Simulation summary

NiGaSn (F-43m) / r²SCAN / cell volume V: 206.7 Å³ / number of atoms in the cell: 12
rhombohedral antimony selenide / r²SCAN+rVV10 / unit-cell volume (hexagonal axes, Z = 3): 408.6 Å³
Ba4SrPbCa2Se6S2 (P1) / r²SCAN / unit cell volume (16 atoms): 503.6 Å³
Mg2SiS4 (I-42m) / GGA-PBE / volume of the unit cell (14 atoms): 334.7 Å³ / volume per atom: 23.91 Å³
NaWO3 (sodium tungsten oxide) (Im-3) / r²SCAN / unit cell volume: 459.2 Å³ / number of atoms in the cell: 40
2H-copper gallium oxide / GGA-PBEsol / unit cell volume: 87.53 Å³ / number of atoms in the cell: 8
Cu2CdPbS3Te (Cm) / GGA-PBEsol / unit cell volume: 375.6 Å³ / number of formula units Z: 2
Na2LiBiO4 (sodium lithium bismuth oxide) (P-1) / r²SCAN+rVV10 / unit-cell volume: 193.9 Å³ / number of formula units Z: 2
Mn-Rh-Zn compound MnRhZn (Imm2) / r²SCAN / cell volume V (6 atoms): 82.50 Å³
SrNb2O4 (strontium niobium oxide) (Pnma) / r²SCAN / cell volume V (28 atoms): 343.8 Å³ / volume per atom: 12.28 Å³
NaYSe2 (sodium yttrium selenide) (R-3m) / PET-OMAD-S (machine-learned potential) / volume of the unit cell (hexagonal axes, 12 atoms): 299.6 Å³ / volume per atom: 24.96 Å³
K3Fe4S6 (potassium iron sulfide) (Fmm2) / r²SCAN / volume of the conventional unit cell (52 atoms): 1181 Å³
Sr2MnO4 (strontium manganese oxide) (I4/mmm) / GGA-PBEsol (remark: not the ground state) / unit cell volume: 177.1 Å³ / number of formula units Z: 2 / volume per atom: 12.65 Å³
CdSi4P4Cl2 (P63mc) / r²SCAN+rVV10 / cell volume V (22 atoms): 474.3 Å³
TaGe (tantalum germanide) (I41md) / r²SCAN / volume of the unit cell (Z = 4): 142.4 Å³ / volume per atom: 17.80 Å³
Y-Sc-Cu-Ga compound YScCu2Ga2 (P-3m1) / SevenNet-0 (machine-learned potential) / unit cell volume: 107.0 Å³ / number of atoms in the cell: 6
FrKCl2 (francium potassium chloride) (R-3m) / r²SCAN / unit cell volume (hexagonal axes): 454.5 Å³ / number of atoms in the cell: 12 / volume per atom: 37.87 Å³
stishovite (SiO2) (P42/mnm) / rigid-ion Morse (force field) / cell volume V (6 atoms): 50.12 Å³ / volume per atom: 8.353 Å³
CoGaAl2 (Cmcm) / HSE / unit cell volume (16 atoms): 221.9 Å³
LiHgTiNbO6 (Pc) / HSE / conventional cell volume: 226.0 Å³ / number of formula units Z: 2 / volume per atom: 11.30 Å³
Ca-La-Ir-Zn compound CaLaIrZn (Amm2) / HSE / unit-cell volume (8 atoms): 199.5 Å³
CaMgGe2O6 (C2/c) / r²SCAN / volume of the unit cell (Z = 4): 474.8 Å³
Zr3RhCu2Al3 (P-62m) / GGA-PBEsol / volume of the unit cell (9 atoms): 148.4 Å³ / volume per atom: 16.49 Å³
Rb3LuCl6 (rubidium lutetium chloride) (R-3) / LDA / volume of the conventional unit cell (hexagonal axes): 933.6 Å³ / number of formula units Z: 3
Y4Ga5Ge2 (yttrium gallium germanide) (P2/m) / r²SCAN / unit cell volume (11 atoms): 236.2 Å³
Rb2NaRhCl6 (rubidium sodium rhodium chloride) (P-3m1) / r²SCAN / cell volume (10 atoms): 279.8 Å³
Ti2Mo2C3N (Cmmm) / BEEF-vdW / cell volume (16 atoms): 164.4 Å³ / volume per atom: 10.28 Å³
NbW3S8 (Pmm2) / r²SCAN+rVV10 / unit cell volume: 220.7 Å³ / number of atoms in the cell: 12
Ga5AlSb6 (P3m1) / PET-OMAD-S+D3(BJ) (machine-learned potential) / unit cell volume (12 atoms): 330.9 Å³
NaAlP (sodium aluminum phosphide) (C2/m) / r²SCAN / unit cell volume (Z = 4): 258.6 Å³
CdZn3Hg2S5Se (Cm) / PET-MAD-S 1.6+D3(BJ) (machine-learned potential) / volume of the conventional unit cell: 543.1 Å³ / number of atoms in the cell: 24
CaMg2NAs (P4/mmm) / r²SCAN / conventional cell volume (5 atoms): 85.37 Å³